formula, symmetry, functional, result
Ag6AlZn5, "Cmmm, No. 65", r²SCAN, elastic constant C44 67.2 GPa; elastic constant C55 67.6 GPa; elastic constant C66 9.5 GPa
full-Heusler CrGeRu2, -, r²SCAN, elastic constant C11 429 GPa; elastic constant C12 164 GPa; elastic constant C44 160 GPa
potassium hexafluororhenate(IV) (K2ReF6), "P-3m1, No. 164", r²SCAN, elastic constant C11 61.1 GPa; elastic constant C12 22.8 GPa; elastic constant C13 22.3 GPa; elastic constant C33 47.3 GPa; elastic constant C44 15.3 GPa; elastic constant C14 -1.9 GPa
C7H11N3O2S, "P-1, No. 2", r2SCAN+rVV10, elastic constant C44 3.3 GPa; elastic constant C55 15.1 GPa; elastic constant C66 1.7 GPa; elastic constant C14 -0.5 GPa; elastic constant C15 2.8 GPa; elastic constant C16 -0.1 GPa